Calculated properties

Crystal & Space group & Theory & Unit cell volume (28 atoms) [Å³] & Volume per atom [Å³] \\
\hline
Bi3(TeO6)(BO3) & P63 & r²SCAN+D3 & 387.5 & 13.84 \\